Simulation summary

Task: estimate the LDA result for YCuGeS3 (space group P21/m).
Answer: CBM effective mass 0.99 m0

Q: What does r²SCAN+rVV10 give for NH4MgBr3 (space group P63)?
A: The CBM effective mass is 0.33 m0.

Q: What does PBEsol give for Ge2N2O (space group Cmc21) (strained +2.25% in shear between [100] and [010])?
A: The CBM effective mass is 0.32 m0.

Task: estimate the r²SCAN+U+rVV10 result for C2H8N2O7V2Zn2 (space group P21).
Answer: CBM effective mass 25.00 m0

Task: estimate the r²SCAN result for SiN2 (space group Pa-3) (+1.2% biaxial strain in the (001) plane).
Answer: CBM effective mass 0.62 m0

Task: estimate the r²SCAN+rVV10 result for C13H16AgBrN2 (space group P-1).
Answer: CBM effective mass 9.00 m0

Q: What does N12 give for Hf3Se5Te (space group R3) (remark: doubtful: the gap is so narrow that the bands may be inverted)?
A: The CBM effective mass is 0.43 m0.

Task: estimate the PBEsol result for KLi2AsBr6 (space group R-3).
Answer: CBM effective mass 0.78 m0

Task: estimate the r²SCAN result for ordered Ba0.5Sr0.5GeSe2 (space group P2/m) (lattice parameters set to BaSrSn2Se4 values).
Answer: CBM effective mass 0.26 m0

Task: estimate the r²SCAN result for SrAg2Se2 (space group I4/mmm).
Answer: CBM effective mass 0.15 m0

Task: estimate the r²SCAN, without spin-orbit coupling, over all directions result for Li5SbO5 (space group C2/m).
Answer: CBM effective mass 0.53 m0

Q: What does r²SCAN+U+rVV10 give for FrFeI3 (space group C2/c)?
A: The CBM effective mass is 4.80 m0.

Task: estimate the r²SCAN result for K2C3O3N3H (space group Cmcm).
Answer: CBM effective mass 2.80 m0

Task: estimate the LAK result for Tl2NbO3F (space group I4mm) (remark: doubtful).
Answer: CBM effective mass 0.51 m0

Task: estimate the r²SCAN result for Li2AgHgF6 (space group P1).
Answer: CBM effective mass 13.00 m0

Task: estimate the r²SCAN+U+rVV10 result for Na2BaMnI6 (space group R3).
Answer: CBM effective mass 2.60 m0

Q: What does r²SCAN+rVV10 give for C26H32F2S2 (space group P-1)?
A: The CBM effective mass is 3.80 m0.

Task: estimate the r²SCAN+rVV10 result for Y(OH)2Cl (space group P21/m).
Answer: CBM effective mass 1.10 m0

Q: What does PBEsol give for Mg3ZnSe2Te2 (space group Amm2)?
A: The CBM effective mass is 0.15 m0.

Q: What does r²SCAN+rVV10 give for Ba5Cu2S6 (space group Pbam)?
A: The CBM effective mass is 0.48 m0.

Q: What does r²SCAN give for LaCuMg2S4 (space group Cmcm)?
A: The CBM effective mass is 0.54 m0.

Q: What does HSE06 give for Fr2PtH4 (space group I4/mmm)?
A: The CBM effective mass is 0.53 m0.

Task: estimate the r²SCAN+U result for NiMn2Ti3(PO4)6 (space group R3).
Answer: CBM effective mass 40.00 m0

Task: estimate the r²SCAN+U result for CaZrV2O7 (space group C2).
Answer: CBM effective mass 2.40 m0

Task: estimate the r²SCAN result for Ga5N2P2As (space group Imm2) (ε_[010] = +2%, uniaxial).
Answer: CBM effective mass 0.11 m0

Task: estimate the r²SCAN result for RbAcTa2O7 (space group P4/mmm).
Answer: CBM effective mass 0.57 m0

Task: estimate the PBEsol result for SrCO3 (space group P21/m).
Answer: CBM effective mass 1.26 m0

Task: estimate the PBEsol result for Sc2GaAlN4 (space group C2/m) (remark: doubtful).
Answer: CBM effective mass 0.43 m0

Task: estimate the TASK result for Sc2CaSnO6 (space group R3).
Answer: CBM effective mass 0.85 m0

Task: estimate the r²SCAN result for Cd3MnTe4 (space group R3m).
Answer: CBM effective mass 0.09 m0

Q: What does LDA give for KMg3ZnPAs2 (space group Pmm2) (remark: doubtful)?
A: The CBM effective mass is 0.25 m0.

Task: estimate the r²SCAN result for Na5ReN4 (space group Pmmn).
Answer: CBM effective mass 1.30 m0